r²SCAN gives Pd2Co2Ti3As4 in Pm, monoclinic an occupation n_3d per Ti atom of 2.9, an occupied Ti 3d band center relative to the Fermi level of -2.14 eV, an occupation n_3d per Co atom of 7.9, an occupied Co 3d band center relative to the Fermi level of -2.05 eV, an occupation n_4d per Pd atom of 9.2 and an occupied Pd 4d band center relative to the Fermi level of -3.70 eV.

r²SCAN gives Nb4Sr3O12 in Im-3, cubic an occupation n_4d per Nb atom of 2.7, an occupied Nb 4d band center relative to the Fermi level of -6.03 eV, an occupation n_2p per O atom of 5.0 and an occupied O 2p band center relative to the Fermi level of -5.43 eV.

r²SCAN gives Gd(OH)Se in P21/m an occupation n_1s per H atom of 0.3, a centre of gravity of the occupied H 1s states with respect to the top of the valence band of -7.30 eV, an occupation n_4p per Se atom of 4.8 and a centre of gravity of the occupied Se 4p states with respect to the top of the valence band of -1.46 eV.

r²SCAN predicts that HgMg3S4 in Pmn21, orthorhombic has an occupation n_5d per Hg atom of 10, a centre of gravity of the occupied Hg 5d states with respect to the top of the valence band of -5.56 eV, an occupation n_3p per S atom of 5.4 and a centre of gravity of the occupied S 3p states with respect to the top of the valence band of -1.56 eV.